Computed values

In3Ga4As7 (R3), neutral indium self-interstitial (In_i), 28-atom supercell
functional: hybrid DFT (HSE06)
calculated widest gap near the Fermi level: 0.890 eV
calculated gap between filled and empty levels: 0.000 eV